Calculations on NbB$_3$ [C2/c] with r2SCAN meta-GGA yield a volume of 8.7 Å³ per atom.
With r2SCAN+U, we obtain for TiO2-II [Pbcn] a computed direct band gap of 3.20 eV. Experiment gives TiO2 (anatase, I41/amd) a smallest direct gap of 3.5 eV.
With r2SCAN+rVV10, we obtain for RbNaPuCl$_6$ [P-31c] a K/G of 2.84, a v$_l$ of 2.37 km/s, a v$_t$ of 1.16 km/s, a mean acoustic wave velocity of 1.30 km/s, a Debye temperature (Θ$_D$) of 122 K and a κ$_{min}$ of 0.26 W/(m·K).
With HSE06 hybrid DFT, we obtain for ScIn$_3$S$_6$ [I4$_1$/amd] a computed band gap of 1.80 eV.
Calculations on the Cl$_{\mathrm{S}}$ defect (site 1 of 2) in Sc$_4$SeS$_3$ [Cmmm] (site fraction 1/12) with r2SCAN+SOC yield a density of states within about 0.4 eV of the Fermi energy of 0.505 states/eV per atom.
With r2SCAN meta-GGA, we obtain for Zn$_4$SeS$_3$ [P-43m] a thermal-expansion term (dE_g/dT)_TE at 300 K of -0.08 meV/K, a lattice expansion contribution to the zero-point renormalization of the band gap of -21 meV and a thermal expansion (TE) correction to the static-lattice bandgap at 300 K of -34 meV.
With PBEsol+SOC, we obtain for Sc$_2$Au$_3$Ag [P4mm] a density of states within about 0.2 eV of the Fermi energy of 0.334 states/eV per atom.
With r2SCAN meta-GGA, we obtain for BaLaCuS2Se [Cmcm] an E$_{form}$ of -1.95 eV atom⁻¹.
Calculations on Na$_2$FeGeCl$_6$ [P1] with r2SCAN+U yield an E$_{form}$ of -1.42 eV atom⁻¹.
Calculations on Pd2Se [Pnma] with r2SCAN meta-GGA yield an E$_{form}$ of -0.18 eV atom⁻¹.
With r2SCAN+rVV10, we obtain for Hg$_3$Ge$_4$ [P-3m1] a theoretical density of 8.60 g/cc, an atomization energy per atom of 2.58 eV atom⁻¹ and a density of states at the Fermi level of 0.188 per eV per atom.
With r2SCAN meta-GGA, we obtain for Pd4Zn [R-3m] a maximum ρλ over the transport axes of 17.0 ×10⁻¹⁶ Ω m².